Within DFT (r2SCAN), BAl3P4 [Amm2] is found to have a volume of the unit cell of 291.4 Å³, a number of formula units Z of 2 and a volume per atom of 18.21 Å³.
Within DFT (PBEsol), hexagonal close-packed Y is found to have a unit cell volume (2 atoms) of 62.75 Å³.
YWN3 [Ama2] was studied in PET-OMAD-S (machine-learned potential), where its volume of the conventional unit cell (20 atoms) equals 292.2 Å³.
Within r2SCAN+rVV10, Tl4HgI6 [P4/mnc] is found to have a volume of the conventional unit cell of 807.6 Å³ and a number of atoms in the cell of 22.